DFT results

[r2SCAN] CaCuNiSi (#160): mean Ca Bader volume = 14.5 Å3, mean Ni Bader volume = 17.6 Å3, mean Cu Bader volume = 17.2 Å3, mean Si Bader volume = 20.0 Å3
[HSE06] P substituting for Si at the PdSi(001)/Si(111) interface, 1.3·10¹⁴ at./cm² (remark: a nearly equal site gives another shift; an idealized interface; the same calculation in r2SCAN failed its lab check): energy difference ΔE for Si-site substitution in bulk-like Si, measured from the main interface site = 0.71 eV, energy for Si-site substitution in the third atomic layer of Si with respect to the main interfacial site = 0.24 eV, energy at the substitutional site in the second Si atomic layer relative to the main interface site = 0.01 eV, impurity energy on the Si sublattice in the first atomic plane of PdSi, referenced to the principal interfacial site = 0.00 eV, substitutional impurity energy on the silicon site in the bulk region of PdSi, referenced to the principal interface site = 0.98 eV
[r2SCAN] Ti2PdPtZn4 (P-4m2): intensity reflection coefficient at 450 nm = 42 %, intensity reflection coefficient at 550 nm = 48 %, intensity reflection coefficient at 633 nm = 54 %, intensity reflection coefficient at 650 nm = 55 %
[r2SCAN] NaPH2 (Imm2): ΔH_f = -0.26 eV per atom
[MS2] β-pyrochlore CsO₆Os₂: a-axis length = 10.150 Å; vs lab value: a = 10.149 Å (β-pyrochlore)
[r2SCAN] CuMg₃Y₃Zn₂ (#189): average net Bader charge per Y atom = 1.49 e, average net Bader charge per Mg atom = 1.22 e, average net Bader charge per Cu atom = -3.14 e, average net Bader charge per Zn atom = -2.49 e
[r²SCAN with spin–orbit coupling] H₄MgRb₂ (#62), holes: Seebeck coefficient S at T = 900 K and doping concentration 1e+18 cm⁻³ = 776 μV/K, Seebeck coefficient S at T = 900 K and doping concentration 1e+19 cm⁻³ = 577 μV/K, Seebeck coefficient S at T = 900 K and doping concentration 1e+20 cm⁻³ = 379 μV/K, Seebeck coefficient S at T = 900 K and doping concentration 1e+21 cm⁻³ = 183 μV/K
[PBEsol] Cd₂HgS₆Zn₃ (#156), +2% equibiaxial strain in (101̄0), other strain components zero (remark: doubtful): static dielectric constant ε_0 = 11.8
[r2SCAN] double perovskite HoO₆SbSr₂ (remark: 4f levels left out): E_above_hull = 0.0 meV atom⁻¹, density = 6.64 g/cm³, E_form (SOC) = -2.959 eV per atom; vs lab value: HoO6SbSr2 (tetragonal): density = 6.69 g/cm³
[r2SCAN] MoSi₂Zr₂ (#127): Zr 4d partial density of states at the Fermi level per eV per Zr atom = 0.30, Mo 4d partial density of states at the Fermi level per eV per Mo atom = 0.68, Si 3p partial density of states at the Fermi level per eV per Si atom = 0.075
[r²SCAN+U] NiO₆SbZn₂ (#11): B/G = 2.25, P-wave velocity V_P = 6.50 km/s, transverse sound velocity = 3.44 km/s, mean sound speed = 3.84 km/s, Debye temperature (Θ_D) = 528 K, theoretical minimum κ_L = 1.6 W m⁻¹ K⁻¹
[r2SCAN] Al₂Hf₉In (#123): interband contribution to ε_2 at 0.5 eV = 60, interband contribution to ε_2 at 0.75 eV = 56, interband contribution to ε_2 at 1 eV = 53, interband contribution to ε_2 at 1.25 eV = 44, interband contribution to ε_2 at 1.5 eV = 31, interband contribution to ε_2 at 2 eV = 29